First-principles data

[r2SCAN] BaNb2N4 (#9): m*_h,∥c = 1.9 m_0, effective hole mass m_h along the reciprocal axis a* = 5.8 m_0, b-axis hole effective mass = 6.5 m_0